Within r²SCAN+rVV10, KAg2ScCl6 (space group R3, no. 146) is found to have an electron effective mass in the ab plane of 6.5 m₀ and a m_e* along c of 25 m₀.

Within DFT (r2SCAN), TaB (space group Cmcm) is found to have an elastic compliance constant s11 at T = 0 K of 2.23 1/TPa, an elastic compliance constant s22 at T = 0 K of 1.91 1/TPa, an elastic compliance constant s33 at T = 0 K of 2.04 1/TPa, an elastic compliance constant s12 at T = 0 K of -0.44 1/TPa, an elastic compliance constant s13 at T = 0 K of -0.62 1/TPa and an elastic compliance constant s23 at T = 0 K of -0.33 1/TPa.

Within DFT (r2SCAN), Ca3Co2Ga7 (space group Cmmm, no. 65) is found to have a shortest Co–Ga distance of 2.28 Å and a shortest Ca–Ga distance of 3.05 Å.

Within r²SCAN+rVV10, Ti5ZnSb3 (space group P6_3/mcm, no. 193) is found to have a calculated density of 7.06 g/cm^3, a signed distance to the hull of all other phases (positive above) of -55 meV/atom, a cohesive energy of 4.46 eV per atom and a total DOS at the Fermi energy of 0.45 per eV per atom.

Within DFT (r2SCAN), Na3PdH4 (space group Pmn2_1, no. 31) is found to have a principal EFG component V_zz at the Pd site of 8.60 ×10²¹ V/m², an electric field gradient asymmetry η at the palladium nucleus of 0.10, an absolute value of eQV_zz/h at the palladium nucleus of 137 MHz and a frequency of the uppermost Pd NQR line of 41.1 MHz.

I substituting for Se (next to 3 Hf) in Hf3TiSe6Te2 (space group P2/m) (1 in 24) was studied in optB88-vdW, where its density of states within about 0.4 eV of the Fermi energy equals 0.352 states/eV per atom.

alpha-hexaboron monoxide (temperature: 300) was studied in DFT (r2SCAN), where its lattice thermal conductivity along the c axis at 300 K (BTE, r2SCAN) equals 199.71 W m-1 K-1.

perovskite KCoF3 (space group Pm-3m) was studied in r²SCAN+D4, where its enthalpy of formation equals -2.63 eV per atom.